BaSeO3 (P21/c) by DFT (r2SCAN) => electron density of states mass 1.4 m_e, effective density of conduction states at 300 K 4.1e+19 per cm³, distance to the next conduction band 0.35 eV, hole mass 5.6 m_e, hole density of states mass 11 m_e, effective density of valence states at 300 K 9.4e+20 per cm³
La3Ga5NbO14 (C2, #5) by DFT (r2SCAN) => electron density of states mass 0.49 m_e, effective density of conduction states at 300 K 8.6e+18 per cm³, distance to the next conduction band of its spin 0.58 eV, distance to the conduction bottom of the other spin 0.13 eV, hole mass 20 m_e, hole density of states mass 11 m_e
K3NaAg2P2 (Pm) by r2SCAN+rVV10 => electron density of states mass 0.43 m_e, effective density of conduction states at 300 K 7e+18 per cm³, distance to the next conduction band 0.38 eV, hole mass 2.1 m_e, hole density of states mass 2.0 m_e, effective density of valence states at 300 K 7.2e+19 per cm³
Na5SiAs3 (P2_1/c, #14) by DFT (r2SCAN) => electron density of states mass 2.0 m_e, effective density of conduction states at 300 K 7e+19 per cm³, distance to the next conduction band 0.00 eV, hole mass 1.9 m_e, hole density of states mass 3.8 m_e, effective density of valence states at 300 K 1.8e+20 per cm³
BiSc2TaO8 (Cmmm, #65) by DFT (r2SCAN) => electron density of states mass 0.54 m_e, effective density of conduction states at 300 K 9.9e+18 per cm³, distance to the next conduction band 3.58 eV, hole mass 2.0 m_e, hole density of states mass 1.9 m_e, effective density of valence states at 300 K 6.6e+19 per cm³
C16H14O2S (P-1) by r2SCAN+rVV10 => electron density of states mass 8.0 m_e, effective density of conduction states at 300 K 5.7e+20 per cm³, distance to the next conduction band 0.08 eV, hole mass 7.0 m_e, hole density of states mass 8.7 m_e, effective density of valence states at 300 K 6.4e+20 per cm³
SiSe2 (silicon diselenide) (I4/mcm, #140) by r2SCAN+rVV10 => electron density of states mass 0.58 m_e, effective density of conduction states at 300 K 1.1e+19 per cm³, distance to the next conduction band 1.56 eV, hole mass 1.5 m_e, hole density of states mass 1.5 m_e, effective density of valence states at 300 K 4.7e+19 per cm³
CsMgGaF6 (Imma) by DFT (r2SCAN) => electron density of states mass 0.54 m_e, effective density of conduction states at 300 K 1e+19 per cm³, distance to the next conduction band 2.59 eV, hole mass 9.4 m_e, hole density of states mass 13 m_e, effective density of valence states at 300 K 1.2e+21 per cm³
CsNpTe2 (R-3m, #166) by r2SCAN+rVV10 => electron density of states mass 0.76 m_e, effective density of conduction states at 300 K 1.6e+19 per cm³, distance to the next conduction band of its spin 0.44 eV, distance to the conduction bottom of the other spin 0.41 eV, hole mass 0.70 m_e, hole density of states mass 0.44 m_e
Mn2Ti3S8 (C2/m, #12) by DFT (r2SCAN) => electron density of states mass 1.6 m_e, effective density of conduction states at 300 K 5.3e+19 per cm³, distance to the next conduction band of its spin 0.19 eV, hole mass 2.3 m_e, hole density of states mass 3.7 m_e, effective density of valence states at 300 K 1.8e+20 per cm³
Na3DyBi2S6 (C2/m, #12) by DFT (r2SCAN) => electron density of states mass 1.5 m_e, effective density of conduction states at 300 K 4.5e+19 per cm³, distance to the next conduction band 0.79 eV, hole mass 0.68 m_e, hole density of states mass 1.2 m_e, effective density of valence states at 300 K 3.4e+19 per cm³
Mo2Se3S (P-6m2, #187) by r2SCAN+rVV10 => electron density of states mass 1.2 m_e, effective density of conduction states at 300 K 3.3e+19 per cm³, distance to the next conduction band 0.89 eV, hole mass 0.97 m_e, hole density of states mass 0.91 m_e, effective density of valence states at 300 K 2.2e+19 per cm³
SrCaLaBiO6 (Pc, #7) by DFT (r2SCAN) => electron density of states mass 0.95 m_e, effective density of conduction states at 300 K 2.3e+19 per cm³, distance to the next conduction band 0.03 eV, hole mass 5.7 m_e, hole density of states mass 7.6 m_e, effective density of valence states at 300 K 5.3e+20 per cm³
C12H10Cl2N2S2 (P2_1/c, #14) by r2SCAN+rVV10 => electron density of states mass 3.7 m_e, effective density of conduction states at 300 K 1.8e+20 per cm³, distance to the next conduction band 0.00 eV, hole mass 5.2 m_e, hole density of states mass 8.7 m_e, effective density of valence states at 300 K 6.4e+20 per cm³
K2NaAgSe2 (Ibam, #72) by r2SCAN+rVV10 => electron density of states mass 0.24 m_e, effective density of conduction states at 300 K 2.9e+18 per cm³, distance to the next conduction band 1.69 eV, hole mass 1.5 m_e, hole density of states mass 2.9 m_e, effective density of valence states at 300 K 1.2e+20 per cm³
C8H9FN6O (P-1) by r2SCAN+rVV10 => electron density of states mass 4.8 m_e, effective density of conduction states at 300 K 2.6e+20 per cm³, distance to the next conduction band 0.01 eV, hole mass 2.6 m_e, hole density of states mass 2.5 m_e, effective density of valence states at 300 K 1e+20 per cm³